DFT results

tetragonal Pb$_{3}$GeS$_{2}$SeTe [#107] by DFT (r2SCAN) => formation energy -0.45 eV per atom
triclinic C$_{16}$H$_{12}$N$_{2}$O$_{8}$ [#2] by r2SCAN+rVV10 => formation energy -0.24 eV per atom
CrB-type vanadium monoboride by DFT (r2SCAN) => formation energy -0.92 eV per atom [experimental value: formation enthalpy -138.49 kJ/mol (298 K)]
monoclinic AlWN$_{3}$ [#11] by MS0 => formation energy -0.54 eV per atom